## YPdAl6 (space group P4/mmm)
r2SCAN results
ε_1 at 633 nm: -1.6
ε_2 at 633 nm: 28

## Sr2Pd3Zn4Ga (space group P-4m2)
r2SCAN results
ε_1 at 633 nm: -16
ε_2 at 633 nm: 15